Computed values

Se2S (C2, monoclinic) by r2SCAN+rVV10 -> Pugh's ductility index (B/G) 1.90, longitudinal sound velocity 2.85 km s⁻¹, S-wave velocity VS 1.58 km s⁻¹, average sound velocity 1.76 km s⁻¹, Debye temperature θD 177 K, κph,min 0.38 W m⁻¹ K⁻¹
SrCa2As2 (P-3m1, trigonal) by r2SCAN and r2SCAN+rVV10 -> static εr 12.8
Ti6Mn5Fe (Immm, orthorhombic) by r2SCAN meta-GGA -> enthalpy of formation -0.14 eV atom⁻¹
BiMgO(AsO4) (P-1, triclinic) by r2SCAN meta-GGA -> rate of change of the band gap with pressure -2.3 meV/GPa, computed ∂Eg/∂(ln V) 0.15 eV, computed direct-gap volume deformation potential aV -0.24 eV, bulk modulus under hydrostatic loading 67.1 GPa
Cs2Au3Sb4 (Fmmm, orthorhombic) by r2SCAN+rVV10 -> principal EFG component Vzz at the Cs site -5.93 ×10²¹ V/m², ηQ(Cs) 0.75, absolute value of the nuclear quadrupole coupling constant of cesium 0.492 MHz, highest nuclear quadrupole resonance frequency of cesium 0.099 MHz, principal EFG component Vzz at the Sb site 14.3 ×10²¹ V/m², ηQ(Sb) 0.33
I4/mmm NbPd3 (001) on Cmc2_1 Sr2Nb2O7 (010) by r2SCAN+rVV10 -> minimum interfacial distance 1.96 Å, dipole-induced potential shift at the interface 1.24 eV
ScCr2VO6 (R3, rhombohedral) by r2SCAN+U -> V local moment 1.53 μ_B
Fr4Ca3Br10 (I4/mmm, tetragonal) by r2SCAN+rVV10 -> computed smallest direct gap 4.97 eV, computed band-gap energy (incl. SOC) 4.71 eV, computed SOC-corrected minimum direct gap 4.77 eV
TaNbZn (Cmmm) by r2SCAN meta-GGA -> absolute value of the nuclear quadrupole coupling constant of zinc 4.89 MHz, highest nuclear quadrupole resonance frequency of zinc 1.36 MHz
luzonite-type In0.25Ga0.75As(100) surface by RPBE (remark: relaxed again to a volume 9% larger than its try's) -> C adsorption energy (RPBE) 4.27 eV
TaCr2 (Fd-3m, cubic), +0.75% (111) biaxial strain by r2SCAN+SOC -> near-Fermi-level density of states (DOS, window half-width ≈ 0.2 eV) 0.881 states/eV per atom, strain energy per atom 1.796 meV atom⁻¹, average in-plane normal stress (+ tensile, − compressive) 2.802 GPa
BaCu2Ge2O7(011) surface (Pnma, orthorhombic), top layer a half layer of O, then a half layer of O and Ge by r2SCAN meta-GGA -> local magnetic moment of the topmost Cu atoms 0.57 μ_B
Ca2Pd2Bi3 (C2/m) by r2SCAN+rVV10 -> principal EFG component Vzz at the Ca site 1.47 ×10²¹ V/m², ηQ(Ca) 0.57, absolute value of the nuclear quadrupole coupling constant of calcium 1.45 MHz, highest nuclear quadrupole resonance frequency of calcium 0.300 MHz, principal EFG component Vzz at the Pd site 2.03 ×10²¹ V/m², ηQ(Pd) 0.95
Nb3B4 (Immm), (011) surface, ending in half a plane of Nb over Nb and Nb by r2SCAN meta-GGA -> workfunction 3.95 eV; vs expt.: Nb3B4 (Immm): work function 3.89 eV (298 K)
ordered Mg0.5Cd0.5GeAs2 (I-4, tetragonal) by r2SCAN + SOC (remark: The undoped crystal's own electrons and holes change the coefficient by 10 μV/K or more up to 10¹⁸ per cm³ at 900 K, and the second set's often at heavier doping and lower temperature too. Those values hang on the gap, and on giving electrons and holes the same relaxation time. r2SCAN usually makes a gap too narrow. HSE06 gives these bands a gap of 1.10 eV) -> intrinsic carrier concentration ni at T = 600 K 5.4e+15 cm⁻³, intrinsic carrier concentration ni at T = 900 K 1.5e+17 cm⁻³
Pt9Cu2Ag (P4/mmm) by r2SCAN meta-GGA -> plasma frequency 5.80 eV, RMS Fermi velocity 4.78 ×10⁵ m/s, ρλ 8.00 ×10⁻¹⁶ Ω m², min. plasma freq. 5.66 eV, maximum plasma frequency 5.86 eV, ρλ product along the best axis 7.88 ×10⁻¹⁶ Ω m²
Ni4Pt7 (P-1) by r2SCAN meta-GGA -> average QTAIM charge of Ni 0.46 e, average QTAIM charge of Pt -0.27 e
PbInS2Br (P21/m) by r2SCAN+rVV10 -> me* (5° from [001]) 0.25 m_0, me* at 5° from the (100) plane normal 0.70 m_0, electron effective mass along b 0.81 m_0
cubic Mn2NiGa by r2SCAN meta-GGA -> cell volume per atom 12.9 Å^3/atom
BiRhS (P2_13, cubic) by r2SCAN meta-GGA -> pressure dependence ∂νi/∂P of the highest-frequency vibration 3.1 cm-1/GPa, Grüneisen parameter γi of the highest-wavenumber mode 1.19, smallest Gruneisen parameter of phonon modes at 50 cm-1 and above 0.7, modulus of volume elasticity 119 GPa
Sr2CrHfO6 (I4/m) by HSE06 hybrid DFT -> computed Eg 1.95 eV
Ni(NO3)2·2H2O (P2_1/c, monoclinic) by r2SCAN+U+rVV10 -> elastic shear modulus 21 GPa, Young's modulus E 53 GPa
sinoite (disilicon dinitride oxide) by r2SCAN meta-GGA -> RMS displacement per Cartesian direction of N atoms at 0 K 4.9 pm, RMS displacement per Cartesian direction of N atoms at 300 K 6.5 pm, RMS displacement per Cartesian direction of O atoms at 0 K 5.6 pm, RMS displacement per Cartesian direction of O atoms at 300 K 8.0 pm, RMS displacement per Cartesian direction of Si atoms at 0 K 3.8 pm, RMS displacement per Cartesian direction of Si atoms at 300 K 5.4 pm
HoRh2Ge2 (I4/mmm, tetragonal) by r2SCAN meta-GGA -> electron-phonon interaction constant λel-ph 0.42, Σλ_ν/λ for the three lowest phonon branches (ν = 1–3) 27 %, superconducting critical temperature Tc in the absence of 4f moments 0.43 K, anisotropic superconducting Tc neglecting 4f magnetic moments 0.73 K, McMillan estimate of Tc with the 4f electrons treated as non-magnetic 0.51 K, Allen-Dynes superconducting critical temperature in the absence of 4f moments 0.52 K